DFT results

formula, space group, system, theory, result
rhombohedral BiIrSe2, R-3m, -, "a learned potential, on a structure that the potential relaxed and DFT didn't", "equilibrium volume V0 from ML force field relaxation only (no DFT relaxation) 24.61 Å3/atom; MLIP formation energy (MLIP-relaxed structure, no DFT relaxation) -0.258 eV per atom; machine-learned force field energy above the hull of competing phases (MLFF-optimised geometry, not optimised by DFT) 82 meV atom⁻¹"
Si7C, P-43m, (211) surface, r²SCAN, specific surface energy 1.23 J/m2
tetragonal Cu3Te4V, I-4c2, -, r²SCAN, atomic volume 25.9 Å3/atom
monoclinic C10H8Br2Fe, P2_1, -, r2SCAN+rVV10, B/G 1.77; speed of sound (longitudinal) 2.91 km/s; transverse sound velocity 1.65 km/s; Debye sound velocity vD 1.84 km/s; θD 244 K; minimum phonon thermal conductivity 0.69 W m⁻¹ K⁻¹